Formula, Symmetry, Theory, Remark, Energy of mixing from TaNbSi2P2 and WNbSi2P2 in the P4mm structure [meV/atom]
TaWNb2Si4P4, I4mm, DFT-HSE06, doubtful: it includes the strain energy of another functional's geometry, -8.537